compound  symmetry  theory  result
Li2FeVO4  Cm  r2SCAN  conventional cell volume (Z = 2) 138.6 Å³
Ga3 In1 Se4 Te2  Cm  r2SCAN  conventional cell volume 580.8 Å³; number of formula units Z 2
As4 Ga1 In4 P1  Cm  r²SCAN+rVV10  conventional cell volume (20 atoms) 527.5 Å³; volume per atom 26.37 Å³
S5 Se1 Zr3  R3  rVV10  conventional cell volume (hexagonal axes) 638.1 Å³; number of formula units Z 3; volume per atom 23.63 Å³
PtPdNi2Ge4  Pm  PET-OMat-S (machine-learned potential)  conventional cell volume 122.1 Å³; number of formula units Z 1
Hg1 Pb1 S1 Se1  Pm  PBEsol  conventional cell volume (Z = 2) 220.7 Å³
Ag8 La10 Li1 Zn1  I4/mmm  r2SCAN  conventional cell volume 1110 Å³; number of atoms in the cell 40
ScPt3  Pm-3n  PBE  conventional cell volume 136.2 Å³; number of formula units Z 2; volume per atom 17.03 Å³